Simulation summary

According to PBEsol+DMFT, LaCo2SbAs in Fmm2 has an electronic specific heat coefficient of 42.180 mJ/(mol K²).
According to PBEsol+DMFT, ZnRhCl6 in R-3 has an electronic specific heat coefficient of 21.312 mJ/(mol K²).
At the PBEsol+DMFT level, ScCoPtGa in No. 216 shows an electronic specific heat coefficient of 29.316 mJ/(mol K²).
According to PBEsol+DMFT, LaPdSn in P-62m has an electronic specific heat coefficient of 2.241 mJ/(mol K²).
According to PBEsol+DMFT, MnCrS4 in No. 164 (superlattice, 2/2 stacking) has an electronic specific heat coefficient of 20.016 mJ/(mol K²).
At the PBEsol+DMFT level, LiNbPt2 in No. 123 shows an electronic specific heat coefficient of 6.244 mJ/(mol K²).
According to PBEsol+DMFT, NbCo3 in I4/mmm has an electronic specific heat coefficient of 27.184 mJ/(mol K²).
According to PBEsol+DMFT, LaNiO2 in P4/mmm has an electronic specific heat coefficient of 24.868 mJ/(mol K²).
At the PBEsol+DMFT level, hexagonal CoS shows an electronic specific heat coefficient of 4.606 mJ/(mol K²).
At the PBEsol+DMFT level, MgPtPdGe in No. 47 shows an electronic specific heat coefficient of 3.856 mJ/(mol K²).
Experiment gives NbCo2 (Fd-3m) a Sommerfeld coefficient of 18.9 mJ/(mol K²) (MgCu2 type). According to PBEsol+DMFT, NbCo2 in Fd-3m has an electronic specific heat coefficient of 13.050 mJ/(mol K²).
At the PBEsol+DMFT level, CaNiSnGe2 in I4mm shows an electronic specific heat coefficient of 5.040 mJ/(mol K²).
At the PBEsol+DMFT level, Co3CuNi4 in P2/m shows an electronic specific heat coefficient of 162.88 mJ/(mol K²).
At the PBEsol+DMFT level, a 2D sheet of CoSeBr in No. 59 (2-layer) shows an electronic specific heat coefficient of 3.594 mJ/(mol K²).
At the PBEsol+DMFT level, BaNiPdP4 in No. 119 ([100] axis strained uniaxially by -0.5%) shows an electronic specific heat coefficient of 5.551 mJ/(mol K²).
According to PBEsol+DMFT, Zr4RhAg in No. 65 has an electronic specific heat coefficient of 7.722 mJ/(mol K²).
According to PBEsol+DMFT, the (100) face of orthorhombic LaTiO3 in No. 62 (slab thickness = 5.6 Å) has an electronic specific heat coefficient of 7.860 mJ/(mol K²).
According to PBEsol+DMFT, MnCo2 in No. 63 has an electronic specific heat coefficient of 12.555 mJ/(mol K²).
According to PBEsol+DMFT, TaNi5 in P-1 has an electronic specific heat coefficient of 12.198 mJ/(mol K²).
According to PBEsol+DMFT, Mo2AsP in No. 25 has an electronic specific heat coefficient of 4.496 mJ/(mol K²).
At the PBEsol+DMFT level, Mn6CAs2 in P-31m (at 10 GPa) shows an electronic specific heat coefficient of 55.143 mJ/(mol K²).
As measured, NbS2 (phase not stated) has a Sommerfeld coefficient of 10.71 mJ/(mol K²). At the PBEsol+DMFT level, 1T-NbS2 in P-3m1 shows an electronic specific heat coefficient of 5.514 mJ/(mol K²).
At the PBEsol+DMFT level, VMoS2Se2 in R3m (-1.6% biaxial strain in the (0001) plane) shows an electronic specific heat coefficient of 12.906 mJ/(mol K²).
At the PBEsol+DMFT level, Pd5HgSe in No. 123 shows an electronic specific heat coefficient of 6.230 mJ/(mol K²).
At the PBEsol+DMFT level, Pt2Co3Cu3 in R-3m (1 + 1 superlattice) shows an electronic specific heat coefficient of 200.72 mJ/(mol K²).
According to PBEsol+DMFT, Sc2FeZnB in No. 12 has an electronic specific heat coefficient of 13.635 mJ/(mol K²).
According to PBEsol+DMFT, the (100) surface of TaVGe in P4/nmm (5.4 Å film) has an electronic specific heat coefficient of 6.744 mJ/(mol K²).
According to PBEsol+DMFT, Ta2TiWCo8 in No. 115 has an electronic specific heat coefficient of 79.82 mJ/(mol K²).
At the PBEsol+DMFT level, TaWMo4 in No. 65 shows an electronic specific heat coefficient of 7.470 mJ/(mol K²).
According to PBEsol+DMFT, ScZrRu2 in No. 225 has an electronic specific heat coefficient of 3.796 mJ/(mol K²).
At the PBEsol+DMFT level, Ti6InSn in No. 200 shows an electronic specific heat coefficient of 42.840 mJ/(mol K²).
At the PBEsol+DMFT level, SnTi3CGe3 in No. 156 shows an electronic specific heat coefficient of 17.144 mJ/(mol K²).